formula & symmetry & case & method & remark & formation energy with Fermi level in mid gap [eV] \\
\hline
CaAu$_{2}$O$_{4}$ & I4$_{1}$/a & Tm substituting for Ca, atomic chemical potentials pinned by the products of host decomposition & r2SCAN with HSE06 band edges & further charges may be stable & 0.59 \\
ordered Ga$_{0.25}$Al$_{0.75}$As & P-43m & Si substituting for Al, growth conditions most conducive to defect formation & r2SCAN with HSE06 band edges & - & 0.27 \\
1T-TiS$_{2}$ & - & Si substituting for Ti, growth conditions most conducive to defect formation & r2SCAN+rVV10 with HSE06 band edges & - & 0.81 \\
kappa-Al$_{2}$O$_{3}$ & - & Mg substituting for Al, 4a position (0.18, 0.66, 0.01), optimal growth conditions for forming this defect & r2SCAN with HSE06 band edges & further charges may be stable & -0.13 \\
CuAsO$_{4}$ & C2/m & N substituting for O, Wyckoff 4i, x = 0.44, y = 0, z = 0.14, at equilibrium with the decomposition phases & r2SCAN+rVV10 with HSE06 band edges & further charges may be stable & 2.98 \\
MoTe2 & P-6m2 & Te on Mo's site, site 2h at 1/3 2/3 0.32, in the growth that favours it most & r2SCAN+rVV10 with HSE06 band edges & - & 3.11 \\
MgAs$_{2}$ & I4$_{1}$22 & C substituting for As, growth conditions most conducive to defect formation & r2SCAN with HSE06 band edges & - & 3.33 \\
CsOH·3H$_{2}$O & P2$_{1}$/c & F substituting for O, Wyckoff 4e, fractional coordinates (0.3, 0.53, 0.11), defect formation energy minimized over allowed chemical potentials & r2SCAN+rVV10 with HSE06 band edges & - & 0.08 \\
Cs$_{2}$Ba$_{3}$Cu$_{2}$Sb$_{2}$S$_{10}$ & C2/m & F substituting for S, Wyckoff site 8j, x = 0.17, y = 0.26, z = 0.23, optimal growth conditions for forming the defect & r2SCAN+rVV10 with HSE06 band edges & - & 1.08 \\
Bi$_{3}$SbO$_{7}$ & P-1 & Sb on the Bi site, most favourable growth environment for this defect, position 2i, (x, y, z) = (0.26, 0.5, 0.88) & r2SCAN with HSE06 band edges & further charges may be stable & 0.19 \\
Ba$_{3}$Al(BO$_{3}$)$_{3}$ & R-3 & native O interstitial, growth conditions most conducive to defect formation & r2SCAN with HSE06 band edges & - & 1.29 \\
HfOS & P2$_{1}$3 & Dy substituting for Hf, growth conditions most conducive to defect formation & r2SCAN with HSE06 band edges & further charges may be stable & 0.26 \\
Rb$_{2}$CuTaSe$_{4}$ & Fddd & Ba substituting for Rb, growth conditions most conducive to defect formation & r2SCAN+rVV10 with HSE06 band edges & further charges may be stable & 0.61 \\
In2GeSe & I-42d & Se on In's site, in the growth that favours it most & r2SCAN+rVV10 with HSE06 band edges & - & 2.46 \\
NaDySe$_{2}$ & R-3m & native Na interstitial, growth conditions most conducive to defect formation & r2SCAN+rVV10 with HSE06 band edges & - & 0.12 \\
wurtzite ZnTe & P63mc & Sb on Te's site, in the growth that favours it most & r2SCAN+rVV10 with HSE06 band edges & - & 0.06 \\
β-PbO & - & Co substituting for Pb, growth conditions most conducive to defect formation & r2SCAN+rVV10 with HSE06 band edges & - & 1.04 \\
tetragonal YPO$_{4}$ & - & S substituting for O, growth conditions most conducive to defect formation & r2SCAN with HSE06 band edges & further charges may be stable & 1.91 \\
LaCuHf$_{2}$N$_{4}$ & Cmcm & N-site vacancy, 4c site at fractional coordinates (0, 0.44, 0.25), chemical potentials from the compound's predicted decomposition products & r2SCAN with HSE06 band edges & further charges may be stable & 1.05 \\
SrSc$_{2}$S$_{4}$ & Pnma & Zr substituting for Sc, 4c site at fractional coordinates (0.08, 0.25, 0.9), growth optimized for forming this defect & r2SCAN with HSE06 band edges & further charges may be stable & -0.66 \\
CaAcAgTe$_{3}$ & P2$_{1}$/m & N substituting for Te, Wyckoff 2e, fractional coordinates (0.57, 0.25, 0.34), defect formation energy minimized over allowed chemical potentials & r2SCAN+rVV10 with HSE06 band edges & - & 3.33 \\
antifluorite Na2S & Fm-3m & Na vacancy, in the growth that favours it most & r2SCAN with HSE06 band edges & further charges may be stable & 0.61 \\
Ba2DySbO6 & Fm-3m & Ba vacancy, in the growth that favours it most & r2SCAN with HSE06 band edges & further charges may be stable & -0.13 \\
Cs$_{2}$Ac$_{2}$ZrSe$_{6}$ & C2/m & Zr-site vacancy, growth conditions most conducive to defect formation & r2SCAN+rVV10 with HSE06 band edges & further charges may be stable & 3.71 \\